Simulation summary

GeAs2Te4 (R-3m, rhombohedral), P replacing Ge, substitution level 1/4 by r2SCAN+rVV10 (remark: doubtful) => ΔE_sub 1.1 eV
double perovskite Ba2MgMoO6, S replacing O, substitution level 1/24 by r2SCAN => ΔE_sub 4.1 eV
Hf(0001) (P63/mmc) on ScPt3(110) (Pm-3m), lattice match 4 by r2SCAN+rVV10 => ideal work of separation 5.93 J/m^2, shortest interfacial contact distance 2.60 Å, contact potential -0.271 eV
AgCu3Ni4O12 (Im-3, cubic) by r2SCAN+U => average volume per atom 9 Å3/atom
Co4Ir5 (I4/mmm, tetragonal) by r2SCAN => compression modulus 262 GPa
CaTaAs2 (R-3m, rhombohedral) by r2SCAN => bulk resistivity times mean free path along the axis where the product is largest 83.6 ×10⁻¹⁶ Ω m²
Zr8Co2NiPt (P422) by HSE06 => compression modulus 118 GPa
Tl2Ag2SeS (Pmma, orthorhombic) by HSE06 => calculated E_gap 1.0 eV
film of Ti2Se(110) (Pnnm) on AlP(110) (F-43m) by r2SCAN+rVV10 with HSE06 band edges (remark: this method failed a lab check: a barrier's change between two metals on one substrate) => electron Schottky barrier 0.673 eV, hole Schottky barrier 1.59 eV
Sc2TaWC4 (P2/m) by r2SCAN => single-crystal elastic constant C46 20.8 GPa
Mn2Cl2BrI (R3m, rhombohedral), [0001] axis strained uniaxially by +1% by r2SCAN+rVV10 => unit-cell parameter a 3.845 Å, cell length c 37.18 Å, volumetric mass density 4.057 g/cc, average nearest-neighbor distance 2.639 Å, min. I–1NN distance 2.852 Å, maximum first-shell I–neighbour separation r_max 2.852 Å
InSiSe3 (P-31m, trigonal), N replacing Se by HSE06 => charge-state transition level (+/−) referenced to the VBM 1.18 eV, charge-state transition level (+/−) under the CBM 0.46 eV